With r2SCAN with spin–orbit coupling, we obtain for CoMn3N4 in I-42m a spin magnetisation of 1.07 T.
Calculations on V12CrGa3 in Pmmm, #47 with r2SCAN with spin–orbit coupling yield a spin magnetisation of 0.22 T.
With r2SCAN with spin–orbit coupling, we obtain for Co2Si3 in P-4c2 a spin magnetisation of 0.20 T.
With r2SCAN with spin–orbit coupling, we obtain for CaHfNi10 in Pmmm, #47 a spin magnetisation of 0.28 T.
With r2SCAN with spin–orbit coupling, we obtain for ScNi2Si3 in I4/mmm, #139 a spin magnetisation of 0.05 T.
Calculations on Ti5Mn3 in P4/mmm, #123 with r2SCAN with spin–orbit coupling yield a spin magnetisation of 0.15 T.
Measurements on MnPtSb (F-43m) find a saturation magnetisation of 0.691 T (bulk value, approximate). With r2SCAN with spin–orbit coupling, we obtain for half-Heusler MnPtSb a spin magnetisation of 0.80 T.
Calculations on Fe2Ni in Pnma, #62 with r2SCAN with spin–orbit coupling yield a spin magnetisation of 2.15 T.
Calculations on Co2Ni5Cu2 in C2/m, #12 with r2SCAN with spin–orbit coupling yield a spin magnetisation of 0.83 T.
With r2SCAN with spin–orbit coupling, we obtain for Fe2Rh3Pd3 in Pmmm, #47 a spin magnetisation of 1.01 T.
With r2SCAN with spin–orbit coupling, we obtain for ScTiCo4 in F-43m, #216 a spin magnetisation of 0.58 T.
Calculations on Mn4FeNi15 in P4/mmm, #123 with r2SCAN with spin–orbit coupling yield a spin magnetisation of 1.44 T.
Calculations on VNi6Rh2 in C2/m, #12 with r2SCAN with spin–orbit coupling yield a spin magnetisation of 0.42 T.
Calculations on Fe4Ni3Pt4 in Immm, #71 with r2SCAN with spin–orbit coupling yield a spin magnetisation of 1.31 T.
Calculations on MnPtCuGa in F-43m, #216 with r2SCAN with spin–orbit coupling yield a spin magnetisation of 0.82 T.
With r2SCAN with spin–orbit coupling, we obtain for Ni5Al in Cmmm, #65 a spin magnetisation of 0.40 T.
Calculations on Sc4Co3Pt in R-3m, #166 with r2SCAN with spin–orbit coupling yield a spin magnetisation of 0.12 T.
With r2SCAN with spin–orbit coupling, we obtain for PtCrGeO6 in P4_2nm, #102 a spin magnetisation of 0.26 T.
With r2SCAN with spin–orbit coupling, we obtain for Ni2IrGa in F-43m a spin magnetisation of 0.33 T.
With r2SCAN with spin–orbit coupling, we obtain for KBeVTe3 in P2_1/m, #11 a spin magnetisation of 0.14 T.
With r2SCAN with spin–orbit coupling, we obtain for NaV2O4 in C2/c, #15 a spin magnetisation of 0.42 T.
With r2SCAN with spin–orbit coupling, we obtain for CsCrV2O7 in P2/c, #13 a spin magnetisation of 0.24 T.
With r2SCAN with spin–orbit coupling, we obtain for Fe2Ni3Rh4 in C2/m, #12 a spin magnetisation of 1.23 T.
With r2SCAN with spin–orbit coupling, we obtain for Y2MgVO6 in R-3, #148 a spin magnetisation of 0.11 T.